DFT results

formula; space group; theory; remark; result
Cu₂Er₂O₅; Pna2₁; r²SCAN; "4f levels left out; 4f moments left out"; "gap slope with pressure 4.4 meV/GPa; theoretical gap slope with log volume -0.61 eV; theoretical least direct gap slope with log volume -0.48 eV; log moment slope with log volume 0.08; hydrostatic bulk modulus 137 GPa"
K₃MnO₄; P2₁3; r2SCAN+U; -; "gap slope with pressure 6.7 meV/GPa; theoretical gap slope with log volume -0.23 eV; theoretical least direct gap slope with log volume 0.03 eV; log moment slope with log volume 0.08; hydrostatic bulk modulus 34.9 GPa"
C₂H₆N₆O₂; Cc; r2SCAN+rVV10; -; "gap slope with pressure -18.1 meV/GPa; theoretical gap slope with log volume 0.36 eV; theoretical least direct gap slope with log volume -0.03 eV; hydrostatic bulk modulus 20.0 GPa"
MnNiO₆Ti₂; R3; r2SCAN+U; -; "gap slope with pressure -16.1 meV/GPa; theoretical gap slope with log volume 2.99 eV; theoretical least direct gap slope with log volume 3.02 eV; log moment slope with log volume 0.07; hydrostatic bulk modulus 186 GPa"